At the WC level, Cd2K2F4BrCl [I4mm] shows a volume of the conventional unit cell (Z = 2) of 436.5 Å³.
According to r²SCAN+rVV10, Ag3Au3Ta2Te8 [R3m] has a volume of the conventional unit cell (hexagonal axes) of 1493 Å³ and a number of formula units Z of 3.
At the PET-OMat-S (machine-learned potential) level, NiIrMnTa [Pmmm] shows a volume of the conventional unit cell (4 atoms) of 55.06 Å³ and a volume per atom of 13.76 Å³.
According to HSE06, W2Zr2C3 [R-3m] has a volume of the conventional unit cell (hexagonal axes, Z = 3) of 262.5 Å³ and a volume per atom of 12.50 Å³.
At the MACE-MPA-0 (machine-learned potential) level, Au2RbCsO4 [Amm2] shows a volume of the conventional unit cell of 386.3 Å³ and a number of atoms in the cell of 16.
According to r2SCAN, Ni7W [Fm-3m] has a volume of the conventional unit cell (Z = 4) of 356.2 Å³ and a volume per atom of 11.13 Å³.
At the PBEsol level, RuBaPF [P4/nmm] shows a volume of the conventional unit cell of 151.7 Å³ and a number of atoms in the cell of 8.
At the r2SCAN level, Rh2NpLi [Fm-3m] shows a volume of the conventional unit cell of 261.6 Å³ and a number of formula units Z of 4.
According to optB86b-vdW, In3Se4 [R-3m] has a volume of the conventional unit cell (hexagonal axes) of 533.8 Å³, a number of formula units Z of 3 and a volume per atom of 25.42 Å³.
According to vdW-DF3-opt2, NbTi3C [Pm-3m] has a volume of the conventional unit cell of 74.17 Å³, a number of formula units Z of 1 and a volume per atom of 14.83 Å³.
According to r²SCAN+rVV10, manganese diboride (MnB2) [P6/mmm] has a volume of the conventional unit cell of 23.57 Å³ and a number of formula units Z of 1.
According to rVV10, ZnYSbS [R-3m] has a volume of the conventional unit cell (hexagonal axes, 24 atoms) of 608.1 Å³.
At the PBEsol level, PbHfGe2O8 [Cmm2] shows a volume of the conventional unit cell of 270.7 Å³, a number of atoms in the cell of 24 and a volume per atom of 11.28 Å³.
At the EAM (force field) level, Pt5CoFe2 [P4/mmm] shows a volume of the conventional unit cell of 107.2 Å³ and a number of atoms in the cell of 8.
At the r2SCAN level, W2SmTlO8 [C2/c] shows a volume of the conventional unit cell of 658.6 Å³, a number of formula units Z of 4 and a volume per atom of 13.72 Å³.
At the r2SCAN level, Y3P2S [Immm] shows a volume of the conventional unit cell of 267.8 Å³, a number of formula units Z of 2 and a volume per atom of 22.32 Å³.
At the LDA level, BePt3Pd3Sb2 [P-62m] shows a volume of the conventional unit cell (Z = 1) of 137.2 Å³.
At the r²SCAN+rVV10 level, TaS2 [P-6c2] shows a volume of the conventional unit cell (42 atoms) of 854.7 Å³ and a volume per atom of 20.35 Å³.
According to r2SCAN, platinum sesquioxide (Pt2O3) [Cccm] has a volume of the conventional unit cell (80 atoms) of 1031 Å³.
At the PBEsol level, SrMgCdSn2 [F222] shows a volume of the conventional unit cell of 547.6 Å³ and a number of atoms in the cell of 20.
According to r2SCAN, Cd3NaCsS4 [R3m] has a volume of the conventional unit cell (hexagonal axes, 27 atoms) of 725.0 Å³.
According to HISS, Y3Fe2Zn [P4/mmm] (remark: doubtful) has a volume of the conventional unit cell (Z = 1) of 139.6 Å³.
According to N12, AlAg2 [P21/m] has a volume of the conventional unit cell of 99.53 Å³ and a number of formula units Z of 2.
According to r2SCAN, PdMo5Ta6 [Immm] has a volume of the conventional unit cell of 398.2 Å³, a number of formula units Z of 2 and a volume per atom of 16.59 Å³.